| Crystal | Symmetry | Case | Functional | E_vac − E_VBM [eV] |
|---|---|---|---|---|
| In3GaPAs3 | P3m1 | (11-20) surface, 6.3 Å film | HISS | 5.9 |